DFT results

[r²SCAN with HSE06 band edges] Ni2Si on Ga2AsP(001) (remark: this method failed a lab check: a barrier's change between two contacts on one III–V crystal; this method failed a lab check: a barrier's change between two nitrides or other such compounds on Si or Ge): n-type Schottky barrier height = 1.15 eV, p-type Schottky barrier height = 0.65 eV
[r²SCAN+rVV10 with HSE06 band edges] tetragonal dinickel boride (110)/B1 potassium iodide (100) (remark: this method failed a lab check: a barrier's change between two metals on one substrate): n-type Schottky barrier height = 1.42 eV, p-type Schottky barrier height = 3.29 eV